According to DFT-r2SCAN, Fe3 Ir13 [Amm2, orthorhombic] has a shear modulus of 183 GPa, a Young's modulus of 461 GPa, a transverse contraction ratio of 0.26, a density ρ of 19.9 g/cm³, a bulk modulus −V(∂P/∂V) of 320 GPa and a universal anisotropy of 0.44.
At the r2SCAN+rVV10 level, Sb1 Ta1 [P4/nmm, tetragonal] shows an interband part of Im ε(ω) at a photon energy of 3 eV of 19 and an interband part of Im ε(ω) at a photon energy of 5 eV of 16.
At the DFT-r2SCAN level, Cl34 La12 O1 [Pm, monoclinic] shows a theoretical electronic band gap of 4.15 eV.
According to DFT-HSE06, a Cr atom occupying a Ge lattice site in ordered GeSe₀.₇₅S₀.₂₅ [P1̄, triclinic] (site 2i at 0.24 0.62 0.62) has an acceptor ionization energy (1-/0) of 1.36 eV and an Ec − ε(1-/0) of 0.10 eV.
At the DFT-PBEsol level, Be1 Hg2 Te5 Zn2 [R3m, rhombohedral] shows a modulus of rigidity (Hill average) of 19.54 GPa, a modulus of elasticity (Hill average) of 51.52 GPa, an elastic tensor component C11 of 73.38 GPa, an elastic tensor component C12 of 31.82 GPa, an elastic tensor component C13 of 31.01 GPa and an elastic tensor component C33 of 93.31 GPa.
At the rev-vdW-DF2 level, a neutral Ge vacancy in GeSiC2 [R3m] (28-atom cell, from the pure elements) shows a ΔEf of 4.22 eV.
At the DFT-r2SCAN level, Nb12InSn3 [Pmmm] shows a mean net atomic charge of Nb from Bader analysis of 0.31 e, a mean net atomic charge of In from Bader analysis of -0.79 e and a mean net atomic charge of Sn from Bader analysis of -0.98 e.
According to r2SCAN+rVV10 with HSE06 band edges, P21/m PbTi3O7(001) on P63/m Si3N4(0001) has a valence band offset (PbTi₃O₇ relative to Si₃N₄) of -1.54 eV and a conduction band offset (PbTi₃O₇ relative to Si₃N₄) of -4.05 eV.
At the LAK level, PbFeO(BO3) [Pnma] shows a spin magnetic moment of Fe of 3.91 μB.
At the r2SCAN+D4 level, the (0001) surface of NbSi2P4 [R3m] shows a surface energy of 0.14 J m⁻².
According to DFT-r2SCAN, NiPtZn [Cm] has a C11 of 288 GPa, a C12 of 171 GPa, a C13 of 132 GPa, a C22 of 263 GPa, a C23 of 163 GPa and a C33 of 282 GPa.
According to DFT-r2SCAN, As1 Co16 Si15 [R3, rhombohedral] has a ΔEf of -0.43 eV atom⁻¹.
At the perturbation theory (r2SCAN) level, As2 Ca4 S1 [I4̄2d, tetragonal] shows an electronic relative permittivity εel provided to AMSET of 7.2.
At the r2SCAN+rVV10 level, a film of BaPd (010) on TaRuSb (110) shows a shortest film–substrate distance of 2.58 Å and an interface dipole Δ of -2.08 eV.
At the DFT-r2SCAN level, hexagonal Laves phase WBe₂ shows a cell volume per atom of 10.4 Å^3/atom.
According to r2SCAN+rVV10 with HSE06 band edges, a LaLuO₃ (001)/CaCl₂ (010) stack has a valence band offset (LaLuO₃ relative to CaCl₂) of 0.672 eV and a conduction band offset (LaLuO₃ relative to CaCl₂) of 0.183 eV.
According to r2SCAN+rVV10 with HSE06 band edges, a N atom occupying a Se lattice site in Cd2 Mg1 Se4 Zn1 [I4̄, tetragonal] has a no. of unpaired electrons for defect charge +1 of 0.00, a no. of unpaired electrons for defect charge 0 of 1 and a no. of unpaired electrons for defect charge -1 of 0.00.
According to SOGGA, wurtzite-stannite Ag₂HgSnSe₄ (+1% uniaxial strain along [001]) has an E_strain of 0.479 meV per atom and an applied uniaxial stress (σ > 0 for tension) of 0.580 GPa.
According to DFT-r2SCAN, Ir1 La3 Rh1 [C2/m, monoclinic] has a shortest La–Ir bond length of 2.83 Å and a shortest La–Rh bond length of 2.86 Å.
At the DFT-r2SCAN level, Li12 Na3 O16 Rb1 Si4 [I4/m, tetragonal] (at 600 K) shows a median phonon MFP for thermal transport of 12 nm, a median group speed of heat-conducting phonon modes of 3.6 km/s and a τ_median of heat-conducting phonons of 3.0 ps.
According to DFT-HSE06, ordered TiI₁.₅Br₀.₅ [Pmn2₁, orthorhombic] has a theoretical lowest direct bandgap of 2.67 eV and a theoretical band gap with SOC of 2.47 eV.
According to DFT-PBEsol, ordered Si₂.₅Ge₀.₅C₂ [Imm2, orthorhombic] (-2% uniaxial strain along [100]) has a cell volume per atom of 11.7 Å^3/atom.
At the DFT-r2SCAN level, MgAg7Zn4 [P-1] shows an average Bader volume of Mg of 6.0 Å³, an average Bader volume of Ag of 18.9 Å³ and an average Bader volume of Zn of 14.2 Å³.
According to DFT-r2SCAN, CaLa2IrO6 [P21/c] has a ΔE_hull of 15 meV per atom, an energy of cohesion of 6.21 eV atom⁻¹, a density ρ of 7.32 g/cm³, a SOC-corrected formation energy of -2.812 eV atom⁻¹ and a SOC-corrected cohesive energy of 6.13 eV atom⁻¹.
According to r2SCAN+rVV10, SrSeO3 [P21/c] has an effective hole mass along a direction tilted 16° from the normal to the b–c plane of 2.2 mₑ, a b-axis hole mass mh,b of 13 mₑ and an effective mass of holes at 16° to the c-axis of 16 mₑ.
At the r2SCAN+U level, GaCrGeO6 [P42nm] shows a shear modulus of 123 GPa, a Young's modulus of 314 GPa, a transverse contraction ratio of 0.28, a density ρ of 5.64 g/cm³, a bulk modulus −V(∂P/∂V) of 233 GPa and a universal anisotropy of 1.2.
According to DFT-r2SCAN, gamma-zinc phosphate has a ΔE_hull of 0.0 meV per atom, an energy of cohesion of 4.74 eV atom⁻¹ and a density ρ of 4.02 g/cm³. As measured, Zn3(PO4)2 (monoclinic) has a density of 4 g/cm³ (288 K).
According to DFT-r2SCAN, Pd₂Si on top of CdS (101̄0) has a specific interface energy γi of 1.14 J m⁻².
According to r2SCAN with HSE06 band edges, a N atom occupying an O lattice site in double perovskite Sr₂CaMoO₆ (site 4e at 0.36 0.23 0.05) (remark: further charges may be stable) has a no. of unpaired electrons for defect charge +3 of 0.00, a no. of unpaired electrons for defect charge +2 of 1 and a no. of unpaired electrons for defect charge -1 of 0.00.
According to DFT-r2SCAN, Pd1 Pt3 Si4 Sr2 [P4̄m2, tetragonal] has an interband part of Im ε(ω) at a photon energy of 0.5 eV of 51, an interband part of Im ε(ω) at a photon energy of 0.75 eV of 53, an interband part of Im ε(ω) at a photon energy of 1 eV of 45, an interband part of Im ε(ω) at a photon energy of 1.25 eV of 28, an interband part of Im ε(ω) at a photon energy of 1.5 eV of 22 and an interband part of Im ε(ω) at a photon energy of 2 eV of 12.
According to DFT-r2SCAN, BiNb4Se8 [Imm2] has a net spin moment μS from a spin-orbit calculation of 0.47 μB per formula unit.
At the DFT-r2SCAN level, the (110) surface of TiTa2O6 [P42/mnm] shows a surface energy of 0.84 J m⁻².